First-principles data

| Compound | Symmetry | Case | Method | Remark | CBM effective mass [m0] |
|---|---|---|---|---|---|
| Tl2NbO3F | I4mm, No. 107 | -1% uniaxial strain parallel to [100] | r2SCAN meta-GGA | doubtful | 0.48 |
| ordered W0.75Mo0.25O3 | Pmm2, No. 25 | under biaxial strain of +0.5% in the (010) plane | DFT (PBEsol) | doubtful | 0.23 |
| Rb2PuS3 | C2/m | - | r2SCAN+rVV10 | - | 12.00 |
| Rb2KF6 | Pm | - | r2SCAN meta-GGA | - | 5.50 |
| AgZnPO4 (silver zinc phosphate) | P21, No. 4 | - | r2SCAN meta-GGA | - | 0.45 |
| Cs2SrPa2O7 | I4/mmm, No. 139 | - | r2SCAN meta-GGA | - | 26.00 |
| Cu2Al2Se3Te | C2, No. 5 | - | DFT (PBEsol) | - | 0.11 |
| Ba2CaBi2 | Ibam, No. 72 | - | r2SCAN+rVV10 | - | 0.37 |